WNiRhPt3 [#63]; r2SCAN; mean Bader charge on tungsten atoms 1.12 e; mean Bader charge on nickel atoms 0.40 e; mean Bader charge on rhodium atoms -0.26 e; mean Bader charge on platinum atoms -0.42 e
Au (111) [Fm-3m] on top of ZrIr3 (111) [Pm-3m]; r2SCAN+rVV10; interfacial work of separation 3.32 J m-2; minimum interfacial distance 2.84 Å; contact potential difference Φ(Au) − Φ(ZrIr3) 0.629 eV
La4CoPd [#15]; r2SCAN; μ0M 0.040 T; electron spin polarisation at εF 2 %
Cr2GeTe3 [#11]; r2SCAN+rVV10; volume per atom 25 Å3/atom
ordered Mg0.5Cd0.5Se [#115]; PBEsol, with the gap widened to HSE06's; ion-clamped dielectric constant (Eg increased to the HSE06 value) 5.1; total (electronic + ionic) dielectric constant with the gap shifted to that of HSE06 8.0
Rb2Ca7 [#164]; r2SCAN+rVV10; interlayer sliding barrier 0.09 meV/Å^2; interlayer sliding barrier (at the harder gap if there are two) 0.09 meV/Å^2
BaInI3 [P21/c]; r2SCAN; calculated electronic band gap 2.4 eV
Y3AlSe6 [#36]; r2SCAN+rVV10; mh* (∥ a) 0.35 mₑ; effective hole mass along the crystallographic c axis 1.1 mₑ; hole eff. mass (b direction) 15 mₑ
1L-MoSe2 contacted by W (100); r2SCAN+rVV10 (remark: the sheet didn't stay whole); unrelaxed work of separation W_sep 2.42 J m-2; out-of-plane spacing between the 2D layer and the electrode 2.25 Å; work function Φ of the contact 4.21 eV; vacuum level (VL) shift due to the added sheet 0.314 eV
C9H10N4O2S [P-1]; r2SCAN+rVV10; electric field gradient Vzz at S 20.9 ×10²¹ V/m²; asymmetry parameter of the electric field gradient at S 0.61; unsigned quadrupole coupling constant (QCC) of S 35.1 MHz; highest zero-field quadrupole resonance frequency of the S nuclei 18.6 MHz
La3AuGa2 [#123], biaxially strained by -1.5% in the (001) plane; LDA; volume per atom 25 Å3/atom
K3LuV2O8 [P-3m1], holes; r2SCAN + spin-orbit coupling (remark: The holes are so heavy that they may hop rather than move in bands, which the calculation assumes); thermoelectric power at 900 K and a carrier density of 1e+18 cm⁻³ 914 uV/K; thermoelectric power at 900 K and a carrier density of 1e+19 cm⁻³ 716 uV/K; thermoelectric power at 900 K and a carrier density of 1e+20 cm⁻³ 517 uV/K; thermoelectric power at 900 K and a carrier density of 1e+21 cm⁻³ 321 uV/K
ordered PbHf0.5Ti0.5O3 [#225]; LDA; calculated electronic band gap 2.3 eV
Sc3ZrSn2 [Cmmm]; r2SCAN; optical reflectivity R at 450 nm 43 %; optical reflectivity R at 550 nm 47 %; optical reflectivity R at 633 nm 52 %; optical reflectivity R at 650 nm 52 %
Y2Ru2Zn [C2/c]; r2SCAN; plasma energy 3.19 eV; RMS Fermi velocity 3.54 ×10⁵ m/s; resistivity–mean free path product (ρλ) 18.2 ×10⁻¹⁶ Ω m²; lowest free-carrier plasma energy 2.20 eV; largest principal plasma frequency 3.84 eV; ρ0λ along the best axis 13.0 ×10⁻¹⁶ Ω m²
Nb4TaC2N3 [#187]; PBEsol (remark: without LO-TO splitting); top zone-centre optical mode 698 1/cm